Calculated properties

formula	space group	theory	result
MgZr2Rh2	Immm	r²SCAN	electric field gradient Vzz at Mg 2.89 ×10²¹ V/m²; ηQ(Mg) 0.67; magnitude of e²qQ/h at the Mg site 13.9 MHz; highest Mg NQR frequency 3.88 MHz; electric field gradient Vzz at Zr -0.51 ×10²¹ V/m²; ηQ(Zr) 0.52
BaGa(BO3)F2	P63/m	r²SCAN	electric field gradient Vzz at Ba -1.31 ×10²¹ V/m²; ηQ(Ba) 0.00; magnitude of e²qQ/h at the Ba site 7.49 MHz; highest Ba NQR frequency 3.74 MHz; electric field gradient Vzz at Ga 5.87 ×10²¹ V/m²; ηQ(Ga) 0.00
AcAsO	Cmcm	r²SCAN	electric field gradient Vzz at O -0.52 ×10²¹ V/m²; ηQ(O) 0.60; magnitude of e²qQ/h at the O site 0.323 MHz; highest O NQR frequency 0.091 MHz
MnIn2Cl4	Pbam	r2SCAN+U+rVV10	electric field gradient Vzz at Mn 1.58 ×10²¹ V/m²; ηQ(Mn) 0.97; magnitude of e²qQ/h at the Mn site 12.6 MHz; highest Mn NQR frequency 3.35 MHz; electric field gradient Vzz at In -2.84 ×10²¹ V/m²; ηQ(In) 0.89
Cr3MnNi12	P4/mmm	r²SCAN	electric field gradient Vzz at Mn 0.24 ×10²¹ V/m²; ηQ(Mn) 0.00; magnitude of e²qQ/h at the Mn site 1.92 MHz; highest Mn NQR frequency 0.577 MHz
SrCr2As2	I4/mmm	r²SCAN	electric field gradient Vzz at Sr -1.66 ×10²¹ V/m²; ηQ(Sr) 0.00; magnitude of e²qQ/h at the Sr site 12.3 MHz; highest Sr NQR frequency 2.05 MHz; electric field gradient Vzz at Cr 2.13 ×10²¹ V/m²; ηQ(Cr) 0.00
NaPdPSe4	I4/mcm	r2SCAN+rVV10	electric field gradient Vzz at Se 39.0 ×10²¹ V/m²; ηQ(Se) 0.82
Co2FeGe	P4/mmm	r²SCAN	electric field gradient Vzz at Co 2.99 ×10²¹ V/m²; ηQ(Co) 0.55; magnitude of e²qQ/h at the Co site 30.3 MHz; highest Co NQR frequency 6.29 MHz; electric field gradient Vzz at Fe -3.59 ×10²¹ V/m²; ηQ(Fe) 0.00
TlBa2Cu2CmO7	Pmm2	r2SCAN+U	electric field gradient Vzz at Tl -40.8 ×10²¹ V/m²; ηQ(Tl) 0.77; electric field gradient Vzz at Ba -5.68 ×10²¹ V/m²; ηQ(Ba) 0.17; magnitude of e²qQ/h at the Ba site 32.4 MHz; highest Ba NQR frequency 16.3 MHz
C4H10BN3	P21/c	r2SCAN+rVV10	electric field gradient Vzz at B 0.58 ×10²¹ V/m²; ηQ(B) 0.51; magnitude of e²qQ/h at the B site 0.573 MHz; highest B NQR frequency 0.298 MHz
LiBiW2O8	P2/c	r²SCAN	electric field gradient Vzz at Li 0.125 ×10²¹ V/m²; ηQ(Li) 0.79; magnitude of e²qQ/h at the Li site 0.121 MHz; highest Li NQR frequency 0.067 MHz; electric field gradient Vzz at Bi -12.8 ×10²¹ V/m²; ηQ(Bi) 0.85
Th(SeO3)(SeO4)	P21/c	r²SCAN	electric field gradient Vzz at Th -22.3 ×10²¹ V/m²; ηQ(Th) 0.28; magnitude of e²qQ/h at the Th site 1674 MHz; highest Th NQR frequency 495 MHz
Tb7MnI12	R-3	r2SCAN+rVV10	electric field gradient Vzz at Mn -0.47 ×10²¹ V/m²; ηQ(Mn) 0.00; magnitude of e²qQ/h at the Mn site 3.78 MHz; highest Mn NQR frequency 1.13 MHz
Tl2SrMgCl6	R-3	r2SCAN+rVV10	electric field gradient Vzz at Tl 4.25 ×10²¹ V/m²; ηQ(Tl) 0.00; electric field gradient Vzz at Sr 3.28 ×10²¹ V/m²; ηQ(Sr) 0.00; magnitude of e²qQ/h at the Sr site 24.2 MHz; highest Sr NQR frequency 4.03 MHz
Eu3Ni6Si2	Im-3m	r²SCAN	electric field gradient Vzz at Eu 23.2 ×10²¹ V/m²; ηQ(Eu) 0.00; magnitude of e²qQ/h at the Eu site 506 MHz; highest Eu NQR frequency 152 MHz; electric field gradient Vzz at Ni -2.66 ×10²¹ V/m²; ηQ(Ni) 0.13
Y5BiSb4	Immm	r2SCAN+rVV10	electric field gradient Vzz at Bi -3.01 ×10²¹ V/m²; ηQ(Bi) 0.08; magnitude of e²qQ/h at the Bi site 30.7 MHz; highest Bi NQR frequency 5.11 MHz
Ni2BeSi2	P-3m1	r²SCAN	electric field gradient Vzz at Ni 3.00 ×10²¹ V/m²; ηQ(Ni) 0.00; magnitude of e²qQ/h at the Ni site 11.8 MHz; highest Ni NQR frequency 5.88 MHz; electric field gradient Vzz at Be 0.55 ×10²¹ V/m²; ηQ(Be) 0.00
ZrPtAl5	P4/mmm	r²SCAN	electric field gradient Vzz at Zr -1.85 ×10²¹ V/m²; ηQ(Zr) 0.00; magnitude of e²qQ/h at the Zr site 7.87 MHz; highest Zr NQR frequency 2.36 MHz
Ba4CuZn2Si20	Ama2	r²SCAN	electric field gradient Vzz at Cu 0.45 ×10²¹ V/m²; ηQ(Cu) 0.30; magnitude of e²qQ/h at the Cu site 2.37 MHz; highest Cu NQR frequency 1.20 MHz
AgGaAl	I4mm	r²SCAN	electric field gradient Vzz at Al 0.24 ×10²¹ V/m²; ηQ(Al) 0.00; magnitude of e²qQ/h at the Al site 0.843 MHz; highest Al NQR frequency 0.253 MHz
Rb4BeO3	P-1	r²SCAN	electric field gradient Vzz at Be 1.24 ×10²¹ V/m²; ηQ(Be) 0.04; magnitude of e²qQ/h at the Be site 1.59 MHz; highest Be NQR frequency 0.796 MHz
YAgAu	P4/nmm	r²SCAN	electric field gradient Vzz at Y 0.63 ×10²¹ V/m²; ηQ(Y) 0.00; ηQ(Ag) 0.00
TeS7Br2	Pnma	r2SCAN+rVV10	electric field gradient Vzz at Te 35.5 ×10²¹ V/m²; ηQ(Te) 0.81
RbAg2MoBr8	P-1	r2SCAN+U+rVV10	electric field gradient Vzz at Rb 3.41 ×10²¹ V/m²; ηQ(Rb) 0.96; magnitude of e²qQ/h at the Rb site 11.0 MHz; highest Rb NQR frequency 6.29 MHz; electric field gradient Vzz at Ag 5.72 ×10²¹ V/m²; ηQ(Ag) 0.33
Na6Au2O	Fm-3m	r²SCAN	electric field gradient Vzz at Na -2.28 ×10²¹ V/m²; ηQ(Na) 0.00; magnitude of e²qQ/h at the Na site 5.73 MHz; highest Na NQR frequency 2.87 MHz; electric field gradient Vzz at Au 0.00 ×10²¹ V/m²; electric field gradient Vzz at O 0.00 ×10²¹ V/m²
Y2SbO2	I4/mmm	r²SCAN	electric field gradient Vzz at O 1.24 ×10²¹ V/m²; ηQ(O) 0.00; magnitude of e²qQ/h at the O site 0.770 MHz; highest O NQR frequency 0.231 MHz
V2SeS3	C2/m	r2SCAN+rVV10	electric field gradient Vzz at Se -11.3 ×10²¹ V/m²; ηQ(Se) 0.81
ZrMo2B4	Immm	r²SCAN	electric field gradient Vzz at Zr 1.25 ×10²¹ V/m²; ηQ(Zr) 0.57; magnitude of e²qQ/h at the Zr site 5.34 MHz; highest Zr NQR frequency 1.52 MHz; electric field gradient Vzz at Mo 5.03 ×10²¹ V/m²; ηQ(Mo) 0.82
SrPd2Pt3	P6/mmm	r²SCAN	electric field gradient Vzz at Sr 4.55 ×10²¹ V/m²; ηQ(Sr) 0.00; magnitude of e²qQ/h at the Sr site 33.6 MHz; highest Sr NQR frequency 5.60 MHz; ηQ(Pd) 0.00
Zr3Mn2Pd	P4/mmm	r²SCAN	electric field gradient Vzz at Mn -0.55 ×10²¹ V/m²; ηQ(Mn) 0.00; magnitude of e²qQ/h at the Mn site 4.35 MHz; highest Mn NQR frequency 1.31 MHz; electric field gradient Vzz at Pd -3.49 ×10²¹ V/m²; ηQ(Pd) 0.00
PbReO4I	Pmn21	r²SCAN	electric field gradient Vzz at I 15.2 ×10²¹ V/m²; ηQ(I) 0.83; magnitude of e²qQ/h at the I site 253 MHz; highest I NQR frequency 68.7 MHz
La2PN	P2/c	r²SCAN	electric field gradient Vzz at P -1.15 ×10²¹ V/m²; ηQ(P) 0.12; electric field gradient Vzz at N 1.94 ×10²¹ V/m²; ηQ(N) 0.51; magnitude of e²qQ/h at the N site 0.960 MHz; highest N NQR frequency 0.844 MHz